We ran r2SCAN+U on CrAlNiLi2O5 (R3m, no. 160) and found that its magnetic moment per atom is 0.2 μB per atom.
We ran r2SCAN+U on Li6MnBr8 (lithium manganese bromide) (Fm-3m, no. 225) and found that its energy above the convex hull is 5 meV per atom and its density ρ is 3.68 g/cm^3.